Simulation summary

compound	symmetry	functional	AFQMC cohesive energy [eV/atom]	ratio of the correlation contribution to the total cohesive energy [%]
calcite-type scandium borate	R-3c, no. 167	AFQMC on cohesion (with the RPA's size correction)	6.97	27